Calculated properties

Q: What does r²SCAN give for a (0001)-oriented 10H-SiC surface (#156) (remark: may be polar)?
A: The γ_surf is 4.3 J m⁻².
Experiment gives SiC (hexagonal, P63mc) a mean surface energy of 3 J/m².

Task: estimate the r²SCAN result for a (10-10)-oriented Y3NiIr2Al3 surface (#189) (nonmagnetic calculation).
Answer: γ_surf 1.5 J m⁻²

Q: What does EAM (force field) give for a (11-20)-oriented Ni2AgAl3 surface (#156) (film thickness 4.2 Å)?
A: The γ_surf is 1.3 J m⁻².

Q: What does r²SCAN+rVV10 give for a (01-12)-oriented MgCd2As2 surface (#164)?
A: The γ_surf is 0.7 J m⁻².